Calculated properties

Task: estimate the hybrid DFT (HSE06) result for TeOF2 [Pnna].
Answer: theoretical bandgap 4.4 eV

Task: estimate the HSE06+D3(BJ) result for CS2 [Cmce] (under 3 GPa).
Answer: theoretical bandgap 3.1 eV

Task: estimate the DFT (r2SCAN) result for SnSi3 [P3m1] (remark: doubtful: the gap is so narrow that the bands may be crossed or inverted).
Answer: theoretical bandgap 0.1 eV

Task: estimate the DFT (PBEsol) result for BeTl2PbTe4 [Fmm2].
Answer: theoretical bandgap 0.0 eV

Task: estimate the sX-LDA result for Al2SbAs [P-6m2] (1 + 1 superlattice).
Answer: theoretical bandgap 0.0 eV

Q: What does hybrid DFT (HSE06) give for InGaSe2 [R3m]?
A: The theoretical bandgap is 1.3 eV.

Task: estimate the LAK result for Pd2PtC2 [C2].
Answer: theoretical bandgap 0.0 eV

Task: estimate the hybrid DFT (HSE06) result for CaBiFe2O6 [R3].
Answer: theoretical bandgap 0.3 eV

Q: What does hybrid DFT (HSE06) give for CrSi2-type TaGe2 (under 15 GPa)?
A: The theoretical bandgap is 0.0 eV.
Experimentally, TaGe2 (C40, P6222) at ambient pressure has a band gap of 0 eV (a metal, no gap).

Task: estimate the B3LYP result for Magnéli phase V4O7 (r2SCAN+U relaxed structure).
Answer: theoretical bandgap 1.8 eV
In experiments on V4O7 (P-1), the band gap is 0.15 eV.

Task: estimate the DFT (r2SCAN) result for PdSiP [C2/m].
Answer: theoretical bandgap 0.0 eV

Q: What does DFT (r2SCAN) give for TiRh4Zn2Si [P4/mmm]?
A: The theoretical bandgap is 0.0 eV.